Within vdW-DF2, hexagonal close-packed W is found to have a conventional cell volume of 35.02 Å³, a number of atoms in the cell of 2 and a volume per atom of 17.51 Å³.
barium yttrium platinum oxide (BaY2PtO5) [P4/mbm] was studied in DFT-r2SCAN, where its conventional cell volume equals 252.0 Å³ and its number of atoms in the cell equals 18.
Within DFT-r2SCAN, NiZnBi intermetallic [P2_1/m] is found to have a conventional cell volume of 108.4 Å³, a number of formula units Z of 2 and a volume per atom of 18.07 Å³.
rubidium scandium molybdenum sulfide (Rb5Sc3Mo2S10) [C2/m] was studied in DFT-r2SCAN, where its conventional cell volume (Z = 2) equals 948.4 Å³.
WMo [P21/m] was studied in PET-OMAD-S (machine-learned potential), where its conventional cell volume equals 62.11 Å³, its number of atoms in the cell equals 4 and its volume per atom equals 15.53 Å³.
BaCaBO3F [P-6] was studied in DFT-PBEsol, where its conventional cell volume (7 atoms) equals 102.3 Å³ and its volume per atom equals 14.61 Å³.
sodalite-type SrB3C3 was studied in DFT-r2SCAN, where its conventional cell volume equals 115.8 Å³ and its number of atoms in the cell equals 14.
Within MACE-MPA-0 (machine-learned potential), BaIr2Pd intermetallic [R3m] is found to have a conventional cell volume (hexagonal axes, 12 atoms) of 289.3 Å³ and a volume per atom of 24.11 Å³.
Within PET-MAD-S 1.6 (machine-learned potential), SrCuSeF [P4/nmm] is found to have a conventional cell volume of 145.5 Å³ and a number of formula units Z of 2.
Within DFT-r2SCAN, yttrium titanium nitride (Y5Ti3N8) [R-3m] is found to have a conventional cell volume (hexagonal axes, 48 atoms) of 597.6 Å³ and a volume per atom of 12.45 Å³.
Within r2SCAN+rVV10, bismuth tantalum oxide (BiTaO4) [C2/c] is found to have a conventional cell volume of 328.8 Å³, a number of atoms in the cell of 24 and a volume per atom of 13.70 Å³.
Within rVV10, Pd2TeSeO6 [Cm] is found to have a conventional cell volume of 301.8 Å³ and a number of formula units Z of 2.
Within DFT-r2SCAN, strontium osmium oxide (Sr7Os4O19) [C2/m] is found to have a conventional cell volume (Z = 2) of 781.2 Å³ and a volume per atom of 13.02 Å³.
Ba2CaSeO6 [Fm-3m] was studied in DFT (LDA), where its conventional cell volume equals 538.0 Å³ and its number of formula units Z equals 4.
Within DFT-r2SCAN, BaIrGa3 intermetallic [Imma] is found to have a conventional cell volume of 444.0 Å³ and a number of atoms in the cell of 20.
Within SevenNet-0 (machine-learned potential), hafnium tungsten oxide (HfWO4) [P2_1] is found to have a conventional cell volume (12 atoms) of 142.3 Å³.
Zr4Nb2C3Sb3 [C2/c] was studied in DFT-r2SCAN, where its conventional cell volume (Z = 4) equals 830.4 Å³ and its volume per atom equals 17.30 Å³.
Within DFT-PBEsol, Al3In2As3Sb2 [Cm] is found to have a conventional cell volume of 546.6 Å³ and a number of formula units Z of 2.
Within r2SCAN+D3(BJ), cesium osmium fluoride (CsOsF6) [R-3m] is found to have a conventional cell volume (hexagonal axes) of 437.0 Å³ and a number of atoms in the cell of 24.
iridium gallium tin boride (Ir6GaSn2B3) [P-62m] was studied in DFT-r2SCAN, where its conventional cell volume (Z = 2) equals 352.1 Å³.
Ba2PuO2(AsO4)2 [C2/m] was studied in r2SCAN+U, where its conventional cell volume (Z = 2) equals 500.1 Å³ and its volume per atom equals 16.67 Å³.
Ti3Nb intermetallic [I4/mmm] was studied in rev-vdW-DF2, where its conventional cell volume equals 137.9 Å³, its number of atoms in the cell equals 8 and its volume per atom equals 17.24 Å³.
cubic RbPbBr3 [Pm-3m] was studied in DFT-r2SCAN, where its conventional cell volume (5 atoms) equals 206.6 Å³.
Fe3Ni5Zn2 intermetallic [P4/mmm] was studied in MACE-MPA-0 (machine-learned potential), where its conventional cell volume equals 117.8 Å³, its number of atoms in the cell equals 10 and its volume per atom equals 11.78 Å³.